Task: estimate the r²SCAN+U result for La2ZnMnO6 in C2/m, No. 12.
Answer: bulk over shear modulus 3.56, longitudinal sound speed 5.84 km/s, transverse sound speed 2.64 km/s, mean sound speed 2.97 km/s, Debye temperature 389 K and minimum lattice thermal conductivity 1.2 W/(m K)

Q: What does r²SCAN+rVV10 give for Sc5GeTe5 in C2/m, No. 12 (remark: metallic, and in good metals electrons carry most of the heat)?
A: The bulk over shear modulus is 1.49, the longitudinal sound speed is 4.60 km/s, the transverse sound speed is 2.73 km/s, the mean sound speed is 3.03 km/s, the Debye temperature is 303 K and the minimum lattice thermal conductivity is 0.63 W/(m K).

Q: What does r²SCAN give for La3Co4 in Immm, No. 71 (remark: metallic, and in good metals electrons carry most of the heat)?
A: The bulk over shear modulus is 3.45, the longitudinal sound speed is 3.40 km/s, the transverse sound speed is 1.55 km/s, the mean sound speed is 1.75 km/s, the Debye temperature is 186 K and the minimum lattice thermal conductivity is 0.46 W/(m K).

Q: What does r²SCAN give for MnCoB2 in Pmn2_1, No. 31 (remark: metallic, and in good metals electrons carry most of the heat)?
A: The bulk over shear modulus is 1.61, the longitudinal sound speed is 8.22 km/s, the transverse sound speed is 4.79 km/s, the mean sound speed is 5.32 km/s, the Debye temperature is 791 K and the minimum lattice thermal conductivity is 2.5 W/(m K).

Q: What does r²SCAN give for RhSbP in P2_1/c, No. 14?
A: The bulk over shear modulus is 1.56, the longitudinal sound speed is 5.89 km/s, the transverse sound speed is 3.46 km/s, the mean sound speed is 3.84 km/s, the Debye temperature is 432 K and the minimum lattice thermal conductivity is 1.0 W/(m K).

Q: What does r²SCAN give for In2AlP3 in I-4m2, No. 119?
A: The bulk over shear modulus is 1.93, the longitudinal sound speed is 5.61 km/s, the transverse sound speed is 3.10 km/s, the mean sound speed is 3.46 km/s, the Debye temperature is 357 K and the minimum lattice thermal conductivity is 0.79 W/(m K).

Task: estimate the r²SCAN+U result for Sr3ZnCoO6 in C2/c, No. 15.
Answer: bulk over shear modulus 2.18, longitudinal sound speed 5.98 km/s, transverse sound speed 3.19 km/s, mean sound speed 3.57 km/s, Debye temperature 453 K and minimum lattice thermal conductivity 1.3 W/(m K)

Task: estimate the r²SCAN result for NiZn3 in P63/mmc (remark: metallic, and in good metals electrons carry most of the heat).
Answer: bulk over shear modulus 2.69, longitudinal sound speed 4.88 km/s, transverse sound speed 2.43 km/s, mean sound speed 2.73 km/s, Debye temperature 349 K and minimum lattice thermal conductivity 1.0 W/(m K)